PBE gives SrPbDySbO6 (space group F-43m) (remark: another spin order may be lower) a net magnetic moment of 5.0 μB per formula unit.

r2SCAN0 predicts that triclinic Sr<sub>8</sub>Zr<sub>7</sub>RuO<sub>24</sub> (space group P-1, #2) (remark: the magnetic order is undecided) has a net magnetic moment of 2.0 μB per formula unit.

r2SCAN+U gives Cs2PuB2O7 (space group C2/c) a magnetic moment of 2.00 μB per formula unit.

r²SCAN predicts that NaCdF3 (space group Pna21) has a magnetic moment per formula unit of 0.00 μB.

r²SCAN gives orthorhombic MnFeCo<sub>2</sub>P<sub>4</sub> (space group Pmc2<sub>1</sub>, #26) a total magnetic moment of 1.37 μB per formula unit.

r²SCAN gives Ga10Ge2O19 (space group Pm) a magnetic moment of 0.00 μB per formula unit.

r²SCAN predicts that monoclinic Na<sub>2</sub>Cu<sub>2</sub>PuSe<sub>4</sub> (space group C2/m, #12) has a magnetic moment per formula unit of 0.00 μB.

r2SCAN+rVV10 gives rhombohedral AgSe (space group R-3m, #166) a net magnetisation of 0.00 μB per formula unit.

r²SCAN gives MgNb2B6 (space group P6/mmm) a total magnetic moment of 0.00 μB/formula unit.

r2SCAN+rVV10 gives orthorhombic ZnFeAuSe<sub>3</sub> (space group Pca2<sub>1</sub>, #29) a net magnetic moment of 0.00 μB/formula unit.

PBE gives ZnMn2Te4 (space group Fd-3m) a magnetic moment of 7.85 μB/formula unit.

HSE06+D3 predicts that MgHg4Te5 (space group I-4m2) has a net magnetic moment of 0.00 μB/formula unit.

r²SCAN predicts that monoclinic Pb<sub>2</sub>P<sub>3</sub>O<sub>10</sub> (space group Cm, #8) has a total spin moment of 0.00 μB per formula unit.

HSE06+D3 predicts that tetragonal Tl<sub>2</sub>SeS (space group P4/mbm, #127) has a total spin moment per formula unit of 0.00 μB.

r2SCAN+rVV10 gives tetragonal MgCdSn<sub>2</sub>P<sub>4</sub> (space group I-4, #82) a total magnetic moment per formula unit of 0.00 μB.

r²SCAN predicts that monoclinic ScGaHfO<sub>5</sub> (space group C2/m, #12) has a net moment per formula unit of 0.00 μB.